{"formula": "FeZrP", "sg": "Pnma", "xc": "DFT (r2SCAN)", "magnetic ordering temperature in the mean-field approximation [K]": 969, "energy span of the magnon dispersion [meV]": 386, "maximum magnon velocity [km/s]": 52, "slowest magnon speed [km/s]": 28}
{"formula": "IrMnBaO6", "sg": "P312", "xc": "DFT (r2SCAN)", "magnetic ordering temperature in the mean-field approximation [K]": 570, "asymptotic Curie temperature [K]": -634, "energy span of the magnon dispersion [meV]": 112, "maximum magnon velocity [km/s]": 35, "slowest magnon speed [km/s]": 9.2}
{"formula": "K2Mn(SeO4)2·2H2O", "sg": "P-1", "xc": "r²SCAN+U", "magnetic ordering temperature in the mean-field approximation [K]": 16, "asymptotic Curie temperature [K]": -16}
{"formula": "Fe2Na8O7", "sg": "P2_1/c", "xc": "DFT (r2SCAN)", "magnetic ordering temperature in the mean-field approximation [K]": 259, "asymptotic Curie temperature [K]": -256, "energy span of the magnon dispersion [meV]": 10, "maximum magnon velocity [km/s]": 4.1, "slowest magnon speed [km/s]": 2.9}